First-principles data

K4Sn3Nb8O24 (R3m) (start: r²SCAN) was studied in G₀W₀@r2SCAN, where its quasiparticle renormalization factor Z at E$_F$ from G₀W₀ on top of r²SCAN equals 0.62, its band narrowing at E$_F$ from r2SCAN to G0W0 equals 2 % and its occupied bandwidth from G₀W₀ on top of r²SCAN equals 0.44 eV.
A nickel-for-silver substitution (Ni$_{Ag}$) in Ag$_3$PS$_4$ (Pmn2$_1$) (site 4b at 0.22 0.3 0.45) was studied in r2SCAN with HSE06 band edges, where its free-to-bound emission linewidth at 300 K (electron capture in charge state +1) equals 0.25 eV.
Within r²SCAN, TbCd$_3$ (Cmcm) is found to have an incompressibility of 64 GPa.
The tin vacancy (V$_{Sn}$) in SnGeS$_3$ (P2$_1$/c) was studied in HSE (remark: further charges may be stable), where its E$_c$ − ε(2+/0) equals 1.87 eV and its E$_c$ − ε(0/2-) equals 1.71 eV.
Mg$_2$HgTe$_3$ (Cc) was studied in r2SCAN + spin-orbit coupling, where its intrinsic S at 900 K equals -469 uV/K.
TiTaNi$_4$ (P4/mmm) was studied in r²SCAN, where its mean Bader basin volume V$_{Bader}$ of Ti equals 9.4 Å³, its mean Bader basin volume V$_{Bader}$ of Ta equals 12.8 Å³ and its mean Bader basin volume V$_{Bader}$ of Ni equals 13.3 Å³.
Zr$_2$FeNi$_3$ (R$\bar{3}$m) was studied in r²SCAN, where its mean Bader basin volume V$_{Bader}$ of Zr equals 14.2 Å³, its mean Bader basin volume V$_{Bader}$ of Fe equals 13.6 Å³ and its mean Bader basin volume V$_{Bader}$ of Ni equals 14.4 Å³.
NbV$_4$N$_2$ (C2/m) was studied in r²SCAN, where its Nb 4d PDOS at E$_F$ (states/eV/Nb atom) equals 0.78, its V 3d PDOS at E$_F$ (states/eV/V atom) equals 0.91 and its N 2p PDOS at E$_F$ (states/eV/N atom) equals 0.076.
Ca$_3$Y$_3$Pt$_4$ (Amm2) was studied in r²SCAN, where its ε$_2$ at 0.5 eV excluding the intraband (Drude) term equals 73, its ε$_2$ at 0.75 eV excluding the intraband (Drude) term equals 45, its ε$_2$ at 1 eV excluding the intraband (Drude) term equals 34, its ε$_2$ at 1.25 eV excluding the intraband (Drude) term equals 28, its ε$_2$ at 1.5 eV excluding the intraband (Drude) term equals 21 and its ε$_2$ at 2 eV excluding the intraband (Drude) term equals 11.
The neutral oxygen vacancy (V$_{O}$) in double perovskite Ba$_2$NiWO$_6$ (O-rich) was studied in r2SCAN+U, where its change in net magnetisation equals 0.0 μB.
Within r2SCAN+rVV10, MgH4S2I2 (Cmm2) is found to have an average net Bader charge per Mg atom of 1.69 e, an average net Bader charge per H atom of 0.05 e, an average net Bader charge per S atom of -0.15 e and an average net Bader charge per I atom of -0.78 e.
Zr2PdGe2 (C2/m) was studied in r²SCAN, where its first-neighbor distance r(Pd–Ge) equals 2.45 Å and its first-neighbor distance r(Zr–Ge) equals 2.77 Å.
Within r2SCAN+rVV10, melt-quenched amorphous Al$_{21.9}$La$_{18.7}$O$_{56.4}$N$_3$ (remark: a learned potential made the glass) is found to have an average Born effective charge of Al of 2.61 e, an average Born effective charge of La of 3.97 e, an average Born effective charge of N of -2.50 e and an average Born effective charge of O of -2.20 e.
Within r2SCAN+rVV10, TlSbSe$_2$ (C2/c) is found to have a density ρ of 6.74 g cm⁻³, a decomposition energy ΔE$_d$ (compound minus competing phases) of 20 meV atom⁻¹ and an atomization energy per atom of 2.99 eV per atom.
rhombohedral perovskite CsGeI$_3$ was studied in MS2, where its formation energy from the elements equals -0.86 eV per atom.
Within r2SCAN+rVV10, the (103) surface of Cu2BeSiTe4 (I-42m) is found to have a specific surface energy of 0.61 J/m2.
Cs$_4$RbCuSb$_2$ (R$\bar{3}$m) was studied in r2SCAN+rVV10, where its in-plane (ab) hole effective mass equals 1.3 m_0 and its effective hole mass along the crystallographic c axis equals 1.1 m_0.
Hf3ZrSi2 (Fmm2) was studied in r²SCAN, where its CIELAB lightness equals 75, its CIE a* equals 1, its CIE b* equals 2 and its CIELAB chroma C* equals 2.
Ba$_2$In$_2$Sb$_2$P (P$\bar{1}$) was studied in r2SCAN+rVV10, where its resistivity–mean free path product along the worst axis equals 286 ×10⁻¹⁶ Ω m².
Pb$_3$F$_4$Br$_2$ (P$\bar{3}$m1) was studied in r²SCAN, where its elastic tensor component C$_{33}$ equals 24.82 GPa and its elastic tensor component C$_{44}$ equals 6.22 GPa.
Zr$_2$RhIr$_3$Zn$_2$ (Pn$\bar{3}$m) was studied in r²SCAN, where its cell volume per atom equals 15.6 Å3/atom.
TiTa$_2$Pd (P4mm) was studied in r²SCAN, where its ratio of absorption cross-section to particle volume for a small sphere suspended in water at wavelengths of 400 to 700 nm equals 16 μm²/μm³ and its ratio of absorption cross-section to particle volume for a small sphere suspended in water at wavelengths of 700 to 1350 nm equals 4.0 μm²/μm³.
Within r²SCAN, BaZnCr2O8 (R-3) (at 600 K) is found to have a κ$_L$ along a of 1.3 W m-1 K-1, a κ$_{ph}$ ∥ b of 1.3 W m-1 K-1 and a κ$_{ph}$ ∥ c of 0.92 W m-1 K-1.
Cl on As's site in Ca3AsCl3 (Pm-3m) was studied in r2SCAN+rVV10 with HSE06 band edges (remark: further charges may be stable), where its ε(2+/+) − E$_v$ equals 2.40 eV and its E$_c$ − ε(2+/+) equals 0.32 eV.
Within r2SCAN+rVV10, Th$_5$GeSb$_4$ (I4/m) is found to have an average net Bader charge per Th atom of 1.72 e, an average net Bader charge per Ge atom of -1.95 e and an average net Bader charge per Sb atom of -1.66 e.
A nitrogen-for-oxygen substitution (N$_{O}$) in alpha-La$_2$W$_2$O$_9$ (site 2i at 0.49 0.15 0.72) was studied in r2SCAN with HSE06 band edges (remark: further charges may be stable), where its ZPL position for electron capture by a center of charge 0 equals 2.66 eV, its Franck-Condon shift d$_{FC}$ for capture of an electron by a center of charge 0 equals 1.30 eV, its avg. phonon energy (e⁻ capture at q = 0) equals 55 meV, its Huang–Rhys factor S (lower bound, electron capture, q = 0) equals 23.6, its classical energy barrier to non-radiative electron capture by the defect in charge state 0 equals 0.35 eV and its photoluminescence peak energy for radiative recombination of a conduction-band electron with the defect in charge state 0 equals 1.36 eV.
Within r²SCAN, Sc$_3$Hf$_3$FeTe$_2$ (Amm2) (remark: metallic, and in good metals electrons carry most of the heat) is found to have a ratio of bulk modulus to shear modulus of 1.80, a speed of longitudinal sound waves of 4.33 km s⁻¹, a transverse acoustic velocity of 2.45 km s⁻¹, an average sound speed v$_{avg}$ of 2.72 km s⁻¹, a T$_D$ of 292 K and an amorphous limit of the lattice thermal conductivity of 0.67 W m-1 K-1.
Electrons as charge carriers in LaCuTeS (P2$_1$/c) was studied in HSE06 + spin-orbit coupling, where its S (900 K, doping 1e+18 cm⁻³) equals -518 uV/K, its S (900 K, doping 1e+19 cm⁻³) equals -371 uV/K, its S (900 K, doping 1e+20 cm⁻³) equals -187 uV/K and its S (900 K, doping 1e+21 cm⁻³) equals -53 uV/K.
Within r2SCAN+rVV10, orthorhombic BaCl$_2$(100)/cubic CdTe(100) is found to have an interfacial work of separation of 0.491 J/m2, a smallest cross-interface atomic separation of 2.81 Å and an interface dipole (ID) of 0.0571 eV.
Ta$_8$W$_2$Ru (C2/m) was studied in r²SCAN, where its DOS at the Fermi level equals 0.76 per eV per atom.
PbTl$_2$Se$_2$O$_8$ (R$\bar{3}$m) was studied in HSE06+BSE, where its lowest direct exciton binding energy equals 0.938 eV, its photon energy of the first optically allowed exciton resonance equals 4.328 eV and its n(589 nm) with excitonic effects equals 2.181.
Within r2SCAN+rVV10, NaAg$_3$HfSe$_4$ (P$\bar{4}$3m) is found to have a mean force-constant self-term for Na of 27 N/m, a mean force-constant self-term for Ag of 57 N/m, a mean force-constant self-term for Hf of 261 N/m and a mean force-constant self-term for Se of 123 N/m.